crystal; symmetry; functional; result
Ca-In-Al compound Ca3In2Al; P4/mmm; DFT-PBEsol; "unit cell volume 158.4 Å³; number of formula units Z 1"
ruthenium nickel fluoride (RuNiF6); R-3; MS-PBEl; "unit-cell volume (hexagonal axes) 316.5 Å³; number of formula units Z 3; volume per atom 13.19 Å³"